Calculated properties

Within r2SCAN with spin–orbit coupling, holes in Pb9TiO11 in P4 is found to have a Seebeck coefficient at 300 K (doping 1e+18 per cm³) of 623 μV/K, a Seebeck coefficient at 300 K (doping 1e+19 per cm³) of 425 μV/K, a Seebeck coefficient at 300 K (doping 1e+20 per cm³) of 232 μV/K and a Seebeck coefficient at 300 K (doping 1e+21 per cm³) of 63 μV/K. Within HSE06 with spin–orbit coupling, holes in antimony selenide iodide in Pnma is found to have a Seebeck coefficient at 300 K (doping 1e+18 per cm³) of 680 μV/K, a Seebeck coefficient at 300 K (doping 1e+19 per cm³) of 482 μV/K, a Seebeck coefficient at 300 K (doping 1e+20 per cm³) of 287 μV/K and a Seebeck coefficient at 300 K (doping 1e+21 per cm³) of 107 μV/K. Within HSE06 with spin–orbit coupling, electrons in HfVO4F in C2/m is found to have a Seebeck coefficient at 300 K (doping 1e+18 per cm³) of -559 μV/K, a Seebeck coefficient at 300 K (doping 1e+19 per cm³) of -362 μV/K, a Seebeck coefficient at 300 K (doping 1e+20 per cm³) of -176 μV/K and a Seebeck coefficient at 300 K (doping 1e+21 per cm³) of -49 μV/K. Holes in K3VO3S in P2_1/m was studied in r2SCAN with spin–orbit coupling (remark: The holes are so heavy that they may hop rather than move in bands, which the calculation assumes), where its Seebeck coefficient at 300 K (doping 1e+18 per cm³) equals 764 μV/K, its Seebeck coefficient at 300 K (doping 1e+19 per cm³) equals 565 μV/K, its Seebeck coefficient at 300 K (doping 1e+20 per cm³) equals 366 μV/K and its Seebeck coefficient at 300 K (doping 1e+21 per cm³) equals 165 μV/K. Within HSE06 with spin–orbit coupling, electrons in LaNb3O9 in P2_1/m is found to have a Seebeck coefficient at 300 K (doping 1e+18 per cm³) of -581 μV/K, a Seebeck coefficient at 300 K (doping 1e+19 per cm³) of -386 μV/K, a Seebeck coefficient at 300 K (doping 1e+20 per cm³) of -207 μV/K and a Seebeck coefficient at 300 K (doping 1e+21 per cm³) of -73 μV/K. Electrons in CaCuP in P6_3/mmc was studied in HSE06 with spin–orbit coupling, where its Seebeck coefficient at 300 K (doping 1e+18 per cm³) equals -618 μV/K, its Seebeck coefficient at 300 K (doping 1e+19 per cm³) equals -421 μV/K, its Seebeck coefficient at 300 K (doping 1e+20 per cm³) equals -231 μV/K and its Seebeck coefficient at 300 K (doping 1e+21 per cm³) equals -78 μV/K. Holes in Sn5Se7 in C2/m was studied in r2SCAN with spin–orbit coupling (remark: The undoped crystal's own electrons and holes change the coefficient by 10 μV/K or more up to 10²⁰ per cm³ at 300 K, up to 10²¹ at 600 K and up to 10²¹ at 900 K, and the second set's often at heavier doping and lower temperature too. Those values, of which some even have their sign reversed, hang on the overlap, and on giving electrons and holes the same relaxation time. r2SCAN can close a real gap. HSE06 gives these bands no gap), where its Seebeck coefficient at 300 K (doping 1e+18 per cm³) equals -6 μV/K and its Seebeck coefficient at 300 K (doping 1e+20 per cm³) equals 0 μV/K. Within r2SCAN with spin–orbit coupling, holes in WO3 in P212121 is found to have a Seebeck coefficient at 300 K (doping 1e+18 per cm³) of 710 μV/K, a Seebeck coefficient at 300 K (doping 1e+19 per cm³) of 512 μV/K, a Seebeck coefficient at 300 K (doping 1e+20 per cm³) of 315 μV/K and a Seebeck coefficient at 300 K (doping 1e+21 per cm³) of 132 μV/K. Holes in cubic perovskite NdAlO3 in Pm-3m was studied in r2SCAN with spin–orbit coupling, where its Seebeck coefficient at 300 K (doping 1e+18 per cm³) equals 639 μV/K, its Seebeck coefficient at 300 K (doping 1e+19 per cm³) equals 442 μV/K, its Seebeck coefficient at 300 K (doping 1e+20 per cm³) equals 250 μV/K and its Seebeck coefficient at 300 K (doping 1e+21 per cm³) equals 95 μV/K. Electrons in BaSnS2 in P21/c was studied in r2SCAN with spin–orbit coupling, where its Seebeck coefficient at 300 K (doping 1e+18 per cm³) equals -509 μV/K, its Seebeck coefficient at 300 K (doping 1e+19 per cm³) equals -314 μV/K, its Seebeck coefficient at 300 K (doping 1e+20 per cm³) equals -147 μV/K and its Seebeck coefficient at 300 K (doping 1e+21 per cm³) equals -46 μV/K. Electrons in La3Ga5SnO14 in P321 was studied in HSE06 with spin–orbit coupling, where its Seebeck coefficient at 300 K (doping 1e+18 per cm³) equals -378 μV/K, its Seebeck coefficient at 300 K (doping 1e+19 per cm³) equals -190 μV/K and its Seebeck coefficient at 300 K (doping 1e+20 per cm³) equals -58 μV/K. Electrons in Na2U2SiO8F2 in I41/amd was studied in r2SCAN with spin–orbit coupling (remark: The electrons are so heavy that they may hop rather than move in bands, which the calculation assumes), where its Seebeck coefficient at 300 K (doping 1e+18 per cm³) equals -828 μV/K, its Seebeck coefficient at 300 K (doping 1e+19 per cm³) equals -630 μV/K, its Seebeck coefficient at 300 K (doping 1e+20 per cm³) equals -431 μV/K and its Seebeck coefficient at 300 K (doping 1e+21 per cm³) equals -228 μV/K. Electrons in ordered Ga0.25Al0.75N in P-43m was studied in r2SCAN with spin–orbit coupling, where its Seebeck coefficient at 300 K (doping 1e+18 per cm³) equals -494 μV/K, its Seebeck coefficient at 300 K (doping 1e+19 per cm³) equals -297 μV/K, its Seebeck coefficient at 300 K (doping 1e+20 per cm³) equals -120 μV/K and its Seebeck coefficient at 300 K (doping 1e+21 per cm³) equals -29 μV/K. Holes in Mg2PN3 in Cmc21 was studied in r2SCAN with spin–orbit coupling, where its Seebeck coefficient at 300 K (doping 1e+18 per cm³) equals 604 μV/K, its Seebeck coefficient at 300 K (doping 1e+19 per cm³) equals 406 μV/K, its Seebeck coefficient at 300 K (doping 1e+20 per cm³) equals 216 μV/K and its Seebeck coefficient at 300 K (doping 1e+21 per cm³) equals 72 μV/K. Within r2SCAN with spin–orbit coupling, holes in LiBaBS3 in P2_1/c is found to have a Seebeck coefficient at 300 K (doping 1e+18 per cm³) of 555 μV/K, a Seebeck coefficient at 300 K (doping 1e+19 per cm³) of 358 μV/K, a Seebeck coefficient at 300 K (doping 1e+20 per cm³) of 171 μV/K and a Seebeck coefficient at 300 K (doping 1e+21 per cm³) of 46 μV/K. Within HSE06 with spin–orbit coupling, electrons in Zn5Al2S8 in I-4m2 is found to have a Seebeck coefficient at 300 K (doping 1e+18 per cm³) of -308 μV/K, a Seebeck coefficient at 300 K (doping 1e+19 per cm³) of -132 μV/K and a Seebeck coefficient at 300 K (doping 1e+20 per cm³) of -38 μV/K.